First-principles data

Compound, Space group, Functional, Result
W2Ga5, "P4/mbm, No. 127", DFT (r2SCAN), 5d-projected electron count per W site in the occupied bands 5.2; normalized first moment of the occupied W 5d projected density of states about E_F -3.07 eV; 4s-projected electron count per Ga site in the occupied bands 1.0; normalized first moment of the occupied Ga 4s projected density of states about E_F -7.50 eV; 4p-projected electron count per Ga site in the occupied bands 2.1; normalized first moment of the occupied Ga 4p projected density of states about E_F -4.48 eV
GeSi3C3Sn, "Pmm2, No. 25", rVV10, enthalpy of formation 0.13 eV atom⁻¹